| compound | space group | theory | heat capacity C$_v$ at 50 K [J/(mol K)] | heat capacity C$_v$ at 100 K [J/(mol K)] | heat capacity C$_v$ at 200 K [J/(mol K)] | heat capacity C$_v$ at 298 K [J/(mol K)] | heat capacity C$_v$ at 600 K [J/(mol K)] | heat capacity C$_v$ at 1000 K [J/(mol K)] |
|---|---|---|---|---|---|---|---|---|
| Na$_6$SnCl$_8$ | Fm$\bar{3}$m | r2SCAN+rVV10 | 129 | 266 | 340 | 358 | 370 | 372 |
| Zn$_2$Fe(PO$_4$)$_2$ | P$\bar{1}$ | r2SCAN+U | 40 | 99 | 176 | 221 | 283 | 308 |